Computed values

formula	space group	system	method	remark	result
AlCa₃P₃	Pnma	neodymium substitutional on calcium (Nd_Ca), Wyckoff position 4c at (0.07, 0.25, 0.1), growth conditions giving the defect its lowest formation energy	r2SCAN with HSE06 band edges	-	formation energy at the VBM for charge state +1 -0.76 eV; formation energy at the VBM for charge state 0 0.78 eV
Sc₄Ba₃O₉	R3̄m	oxygen vacancy (V_O), 18h site at (0.16, 0.84, 0.78), under the most favorable growth conditions for the defect	r2SCAN with HSE06 band edges	further charges may be stable	formation energy at the VBM for charge state +2 -6.34 eV; formation energy at the VBM for charge state +1 -3.08 eV; formation energy at the VBM for charge state 0 0.78 eV
CrMgO₄	Cmcm	interstitial hydrogen atom (Hᵢ), in equilibrium with the host's decomposition products	r2SCAN with HSE06 band edges	-	formation energy at the VBM for charge state +1 -1.50 eV; formation energy at the VBM for charge state 0 0.90 eV
MgSrP₃O₂N₅	P2₁/c	carbon substitutional on nitrogen (C_N), at (0.32, 0.02, 0.7), Wyckoff 4e, for the growth condition that minimizes the defect's E_f	r2SCAN with HSE06 band edges	-	formation energy at the VBM for charge state +1 1.67 eV; formation energy at the VBM for charge state 0 2.34 eV; formation energy at the VBM for charge state -1 4.56 eV
BeLiN	P2₁/c	lithium self-interstitial (Liᵢ), Δμ at the growth limit of lowest defect ΔHf	r2SCAN with HSE06 band edges	further charges may be stable	formation energy at the VBM for charge state +1 -1.09 eV
La3Au3Bi4	I-43d	interstitial La, in the growth that favours it most	r2SCAN+rVV10 with HSE06 band edges	-	formation energy at the VBM for charge state +3 3.27 eV; formation energy at the VBM for charge state +2 3.93 eV
SrAs	P6̄2m	strontium vacancy (V_Sr), Wyckoff site 3g, x = 0.65, y = 0, z = 0.5, growth conditions minimizing the defect's E_form	r2SCAN+rVV10 with HSE06 band edges	-	formation energy at the VBM for charge state -2 3.07 eV
K-phase YSiO₂N	C2/c	aluminum substitutional on silicon (Al_Si), at (0.2, 0.21, 0.12), Wyckoff 8f, defect E_form minimized over allowed chemical potentials	r2SCAN with HSE06 band edges	further charges may be stable; By its imaginary polar vibration the perfect crystal would distort at 0 K, and these numbers are for the undistorted form	formation energy at the VBM for charge state 0 3.06 eV; formation energy at the VBM for charge state -1 4.12 eV
SnTaO3	C2	O vacancy, site 4c at 0.05 0.33 0.33, in the growth that favours it most	r2SCAN with HSE06 band edges	-	formation energy at the VBM for charge state +2 0.18 eV; formation energy at the VBM for charge state +1 0.24 eV; formation energy at the VBM for charge state 0 0.30 eV
Sr2GaAlSe5	Cmc21	Ga on Al's site, in the growth that favours it most	r2SCAN+rVV10 with HSE06 band edges	-	formation energy at the VBM for charge state +2 0.74 eV; formation energy at the VBM for charge state +1 -0.08 eV; formation energy at the VBM for charge state 0 0.15 eV; formation energy at the VBM for charge state -1 2.12 eV; formation energy at the VBM for charge state -2 4.43 eV
Cu₂CaS₂	P3̄m1	copper self-interstitial (Cuᵢ), Δμ at the growth limit of lowest defect ΔHf	r2SCAN with HSE06 band edges	-	formation energy at the VBM for charge state +1 0.58 eV; formation energy at the VBM for charge state 0 2.84 eV; formation energy at the VBM for charge state -1 5.24 eV
BaSr2MgSi2O8	P-3m1	La on Sr's site, in the growth that favours it most	r2SCAN with HSE06 band edges	further charges may be stable	formation energy at the VBM for charge state +1 -3.93 eV
ordered In₀.₅Al₀.₅Sb	R3m	magnesium substitutional on aluminum (Mg_Al), Δμ at the growth limit of lowest defect ΔHf	r2SCAN+rVV10 with HSE06 band edges	-	formation energy at the VBM for charge state 0 0.52 eV; formation energy at the VBM for charge state -1 0.54 eV
Ga₄HgP₄Se	R3m	carbon substitutional on phosphorus (C_P), under growth conditions most conducive to the defect, on the 3a site at (0, 0, 0.84)	r2SCAN with HSE06 band edges	-	formation energy at the VBM for charge state 0 3.04 eV; formation energy at the VBM for charge state -1 3.10 eV
PtS	P4₂/m	platinum self-interstitial (Ptᵢ), Δμ at the growth limit of lowest defect ΔHf	r2SCAN with HSE06 band edges	further charges may be stable	formation energy at the VBM for charge state +3 2.14 eV; formation energy at the VBM for charge state +2 1.68 eV; formation energy at the VBM for charge state +1 2.15 eV; formation energy at the VBM for charge state 0 3.17 eV
BaZnBO₃F	P6̄	nitrogen substitutional on oxygen (N_O), Δμ at the growth limit of lowest defect ΔHf	r2SCAN with HSE06 band edges	-	formation energy at the VBM for charge state +1 1.96 eV; formation energy at the VBM for charge state 0 2.63 eV; formation energy at the VBM for charge state -1 5.40 eV
Y3CuO6	P-1	V on Cu's site, in equilibrium with the phases into which the crystal would decompose	r2SCAN with HSE06 band edges	further charges may be stable	formation energy at the VBM for charge state +2 -0.16 eV; formation energy at the VBM for charge state +1 1.02 eV
2H-SnS₂	-	tin-on-sulfur antisite defect (Sn_S), Δμ at the growth limit of lowest defect ΔHf	r2SCAN+rVV10 with HSE06 band edges	further charges may be stable	formation energy at the VBM for charge state +4 -3.22 eV; formation energy at the VBM for charge state +3 -1.90 eV; formation energy at the VBM for charge state +2 -0.71 eV; formation energy at the VBM for charge state +1 0.96 eV; formation energy at the VBM for charge state 0 2.54 eV; formation energy at the VBM for charge state -1 4.56 eV
NbAlBaO₅	C2/c	fluorine substitutional on oxygen (F_O), at (0.2, 0.43, 0.9), Wyckoff 8f, defect E_form minimized over allowed chemical potentials	r2SCAN with HSE06 band edges	further charges may be stable	formation energy at the VBM for charge state +1 -3.26 eV; formation energy at the VBM for charge state 0 0.50 eV
Sn₃F₈	P2₁/c	oxygen substitutional on fluorine (O_F), at (0.31, 0.04, 0.14), Wyckoff 4e, for the growth condition that minimizes the defect's E_f	r2SCAN+rVV10 with HSE06 band edges	-	formation energy at the VBM for charge state +1 0.27 eV; formation energy at the VBM for charge state 0 1.13 eV; formation energy at the VBM for charge state -1 3.05 eV
Al₂Sr₃As₄	C2/c	selenium substitutional on arsenic (Se_As), at (0.16, 0.08, 0.57), Wyckoff 8f, defect E_form minimized over allowed chemical potentials	r2SCAN+rVV10 with HSE06 band edges	-	formation energy at the VBM for charge state +1 0.02 eV; formation energy at the VBM for charge state 0 1.76 eV
Cd₂OSe	I4̄2d	oxygen self-interstitial (Oᵢ), Δμ at the growth limit of lowest defect ΔHf	r2SCAN with HSE06 band edges	-	formation energy at the VBM for charge state +2 0.91 eV; formation energy at the VBM for charge state +1 0.99 eV; formation energy at the VBM for charge state 0 1.28 eV
AgLa₃SiSe₇	P6₃	manganese substitutional on lanthanum (Mn_La), Δμ at the growth limit of lowest defect ΔHf	r2SCAN with HSE06 band edges	further charges may be stable	formation energy at the VBM for charge state -1 2.10 eV; formation energy at the VBM for charge state -2 4.62 eV
BeNa₂SiO₄	P2₁/c	oxygen vacancy (V_O), at (0.06, 0.24, 0.38), Wyckoff 4e, for the growth condition that minimizes the defect's E_f	r2SCAN with HSE06 band edges	further charges may be stable	formation energy at the VBM for charge state +2 -4.79 eV; formation energy at the VBM for charge state +1 -2.02 eV; formation energy at the VBM for charge state 0 1.05 eV